We ran r2SCAN meta-GGA on AlCo<sub>2</sub>Nb<sub>2</sub>Sb (I-42d, no. 122) (temperature: 300 K) and found that its frequency below which phonons contribute 50% of κ<sub>L</sub> is 83 1/cm and its frequency below which phonons contribute 90% of κ<sub>L</sub> is 174 1/cm.

When the AsCr<sub>2</sub> (110) surface (P4/nmm, no. 129) (terminated by a half layer of Cr, with CrAs beneath) is calculated with r2SCAN meta-GGA, the work function is 3.73 eV.

We ran DFT (PBEsol) on CuLa<sub>2</sub>Si<sub>3</sub> (P-6m2, no. 187) and found that its formation energy from the elements is -0.71 eV per atom.

When monoclinic Ga<sub>2</sub>O<sub>3</sub>(100) with a tetragonal SnO<sub>2</sub>(101) overlayer is calculated with r2SCAN+rVV10 with HSE06 band edges, the barrier height for holes going from SnO<sub>2</sub> to Ga<sub>2</sub>O<sub>3</sub> is 0.22 eV and the barrier height for electrons going from Ga<sub>2</sub>O<sub>3</sub> to SnO<sub>2</sub> is -1.09 eV.